LiCs₂NF₆ (Fm3̄m) was studied in GGA-PBEsol, where its volume of the conventional unit cell equals 590.3 Å³, its number of atoms in the cell equals 40 and its volume per atom equals 14.76 Å³.
Within r2SCAN+rVV10, AuAgAs₂Te₂ (P1̄) is found to have a volume of the conventional unit cell of 304.9 Å³ and a number of atoms in the cell of 12.
TiGeTe₄ (P2₁2₁2) was studied in MACE-MPA-0 (machine-learned potential), where its volume of the conventional unit cell equals 344.8 Å³, its number of formula units Z equals 2 and its volume per atom equals 28.73 Å³.
Within r²SCAN, GaHgLiF₆ (P3̄1c) is found to have a volume of the conventional unit cell (18 atoms) of 220.7 Å³.